According to DFT (r2SCAN), LaY2Cu4Ga2 (C2/m) has a distance to the convex hull of 51 meV per atom, a cohesive energy of 4.11 eV per atom, a D(E_F) of 0.73 per eV per atom, a bare Sommerfeld coefficient of 15.48 mJ/(mol K²) and a density ρ of 6.73 g/cm3.
According to r2SCAN+U, MoTi4Ba5O15 (No. 65) has a distance to the convex hull of 5 meV per atom, a D(E_F) of 0.03 per eV per atom, a bare Sommerfeld coefficient of 1.8 mJ/(mol K²) and a density ρ of 6.24 g/cm3.
According to r2SCAN+U+rVV10, CuAgBaBr5 (No. 15) has a distance to the convex hull of 60 meV per atom, a D(E_F) of 0.36 per eV per atom, a bare Sommerfeld coefficient of 6.72 mJ/(mol K²) and a density ρ of 4.92 g/cm3.
At the r2SCAN+rVV10 level, Am2SrSe4 (No. 122) shows a distance to the convex hull of 41 meV per atom, a cohesive energy of 4.55 eV per atom, a D(E_F) of 0.71 per eV per atom, a bare Sommerfeld coefficient of 11.76 mJ/(mol K²), a density ρ of 8.29 g/cm3 and an E_form (SOC) of -2.003 eV per atom.
At the DFT (r2SCAN) level, ZrPS (Immm) shows a distance to the convex hull of 0.0 meV per atom, a cohesive energy of 5.48 eV per atom, a D(E_F) of 0.17 per eV per atom, a bare Sommerfeld coefficient of 1.20 mJ/(mol K²) and a density ρ of 4.70 g/cm3.
According to DFT (r2SCAN), Ni4YP3 (No. 123) has a distance to the convex hull of 23 meV per atom, a cohesive energy of 4.97 eV per atom, a D(E_F) of 0.56 per eV per atom, a bare Sommerfeld coefficient of 10.56 mJ/(mol K²) and a density ρ of 6.61 g/cm3.
At the r2SCAN+U level, NiRhO4 (I41md) shows a distance to the convex hull of 83 meV per atom, a D(E_F) of 0.47 per eV per atom, a bare Sommerfeld coefficient of 6.72 mJ/(mol K²) and a density ρ of 6.36 g/cm3.
At the r2SCAN+rVV10 level, Pt3MgO8 (No. 166) shows a distance to the convex hull of 155 meV per atom, a cohesive energy of 4.45 eV per atom, a D(E_F) of 0.11 per eV per atom, a bare Sommerfeld coefficient of 3.1 mJ/(mol K²), a density ρ of 8.80 g/cm3 and an E_form (SOC) of -0.898 eV per atom.
According to DFT (r2SCAN), Mn6Mo6C (No. 227) has a distance to the convex hull of 76 meV per atom, a cohesive energy of 4.63 eV per atom, a D(E_F) of 0.85 per eV per atom, a bare Sommerfeld coefficient of 26.0 mJ/(mol K²) and a density ρ of 8.80 g/cm3.
According to DFT (r2SCAN), Al3Cu2FeZr2Hf (No. 38) has a distance to the convex hull of 64 meV per atom, a cohesive energy of 4.95 eV per atom, a D(E_F) of 0.74 per eV per atom, a bare Sommerfeld coefficient of 15.66 mJ/(mol K²), a density ρ of 7.07 g/cm3 and an E_form (SOC) of -0.401 eV per atom.
At the DFT (r2SCAN) level, Cu2PdMg3 (No. 123) shows a distance to the convex hull of 48 meV per atom, a cohesive energy of 3.12 eV per atom, a D(E_F) of 0.32 per eV per atom, a bare Sommerfeld coefficient of 4.56 mJ/(mol K²) and a density ρ of 5.51 g/cm3.
According to DFT (r2SCAN), Cu4Pd5Ni (No. 123) has a distance to the convex hull of 10 meV per atom, a cohesive energy of 4.16 eV per atom, a D(E_F) of 0.46 per eV per atom, a bare Sommerfeld coefficient of 10.9 mJ/(mol K²) and a density ρ of 10.65 g/cm3.